{"compound": "Ti2Zn", "space_group": "No. 63", "method": "r²SCAN", "mean Bader charge on titanium atoms [e]": 0.65, "mean Bader charge on zinc atoms [e]": -1.29}
{"compound": "BaAg2GeSe2S2", "space_group": "No. 5", "system": "holes", "method": "r2SCAN + spin-orbit coupling", "remark": "The undoped crystal's own electrons and holes change the coefficient by 10 μV/K or more up to 10¹⁸ per cm³ at 900 K, and the second set's often at heavier doping and lower temperature too. Those values hang on the gap, and on giving electrons and holes the same relaxation time. r2SCAN usually makes a gap too narrow. HSE06 gives these bands a gap of 1.29 eV", "Seebeck coefficient (1e+18 cm⁻³ doping, 900 K) [μV K⁻¹]": 391, "Seebeck coefficient (1e+19 cm⁻³ doping, 900 K) [μV K⁻¹]": 339, "Seebeck coefficient (1e+20 cm⁻³ doping, 900 K) [μV K⁻¹]": 161}
{"compound": "scandium(II) oxide(010) surface", "space_group": "No. 59", "system": "top layer O, then Sc", "method": "r²SCAN", "vacuum work function [eV]": 2.4}
{"compound": "Mg2AuBi", "space_group": "No. 123", "method": "r²SCAN", "ε2^inter(3 eV)": 9.8, "ε2^inter(5 eV)": 3.5}